Computed values

1. MnRh3Sb4 [C2/m]: r2SCAN+rVV10 maximum local magnetic moment 3.74 μ_B, magnetization 0.00 T, absolute DOS spin polarization at E_F 0.00 %, energy gain of the FM state over the most stable alternative spin configuration -39 meV per magnetic atom
2. Ba4Ni4CrO3(PO4)(P2O7)3 [P1]: r2SCAN+U (remark: the magnetic order is undecided) maximum local magnetic moment 1.71 μ_B, magnetization 0.06 T, energy gain of the FM state over the most stable alternative spin configuration -17 meV per magnetic atom